{"formula": "fluorpyromorphite (Pb5(PO4)3F)", "xc": "r2SCAN", "mean Bader charge on lead atoms [e]": 1.54, "mean Bader charge on phosphorus atoms [e]": 3.84, "mean Bader charge on oxygen atoms [e]": -1.53, "mean Bader charge on fluorine atoms [e]": -0.81}
{"formula": "Cl2 La1 Np1 O2", "sg": "P4mm", "xc": "r2SCAN+U", "energy above the convex hull [meV/atom]": 3, "D_calc [g cm⁻³]": 6.91}
{"formula": "B1 La6 N3 O6", "sg": "Cmcm", "case": "V_N^× defect, N-rich chemical potential, lattice site 4c, frac. coords. [0, 0.7, 0.25]", "xc": "r2SCAN", "unrelaxed defect formation energy [eV]": 3.53}
{"formula": "Ga1 Pt4 Sr2 Zn3", "sg": "P-4m2", "xc": "r2SCAN", "D(E_F) [per eV per atom]": 0.38}
{"formula": "O5 Pu1 Sb1", "sg": "C2/c", "xc": "r2SCAN+U", "modulus of the Pu atomic spin moment with SO coupling [μ_B]": 2.52}
{"formula": "Na5 O5 V1", "sg": "Pbcm", "xc": "r2SCAN", "main component V_zz of the EFG tensor at V [×10²¹ V/m²]": -1.99, "η_Q(V)": 0.21, "magnitude of C_Q(V) [MHz]": 2.50, "maximum vanadium nuclear quadrupole resonance (NQR) frequency [MHz]": 0.534}
{"formula": "Ge1 Ni2 Te1", "sg": "Pmmn", "xc": "r2SCAN", "ħω_p [eV]": 4.98, "rms Fermi velocity ⟨v_F²⟩^(1/2) [×10⁵ m/s]": 5.66, "ρλ [×10⁻¹⁶ Ω m²]": 12.3, "smallest intraband plasma frequency [eV]": 4.72, "largest principal plasma frequency [eV]": 5.32, "ρλ along the most favorable axis [×10⁻¹⁶ Ω m²]": 10.9}
{"formula": "Ca1 Co2 Zr1", "sg": "P4/mmm", "xc": "PBEsol", "V/N [Å³/atom]": 17}
{"formula": "trirutile Cr2WO6", "xc": "PBEsol+U", "frequency of the most intense IR-active phonon [cm⁻¹]": 607, "absolute infrared intensity of the most intense band [km/mol]": 4113, "total intensity of the IR-active modes [km/mol]": 11315, "highest LO frequency of the IR-active modes [cm⁻¹]": 781}
{"formula": "Fr2TlAlF6", "sg": "Fm-3m", "case": "(110) surface, 6.4 Å film", "xc": "HISS", "surface electron affinity (EA) [eV]": 1.4}
{"formula": "ZnWO4", "sg": "P2/c", "xc": "r2SCAN", "elastic tensor component C44 [GPa]": 66.9, "elastic tensor component C55 [GPa]": 73.1, "elastic tensor component C66 [GPa]": 26.0, "elastic tensor component C15 [GPa]": 13.2, "elastic tensor component C25 [GPa]": 12.2, "elastic tensor component C35 [GPa]": 8.3}
{"formula": "H5 I2 P1", "sg": "Cm", "xc": "r2SCAN+rVV10", "effective mass of electrons [m_0]": 0.70}
{"formula": "Al4 In3 P7", "sg": "R3m", "case": "lattice fixed to that of In3Al4As7", "xc": "PBEsol", "lowest ω_opt(Γ) (< 0 if imaginary) [cm⁻¹]": 38.15}
{"formula": "L21 Pd2TiSn", "xc": "OFR2", "formation energy from the elements [eV per atom]": -0.6}
{"formula": "Ag1 Ir1 O6 Pt1", "sg": "P-31c", "xc": "r2SCAN", "formation energy from the elements [eV per atom]": -0.5}
{"formula": "Sc4 Se3 Si1", "sg": "I4/mmm", "xc": "r2SCAN", "net spin moment [Bohr magnetons per atom]": 0.0}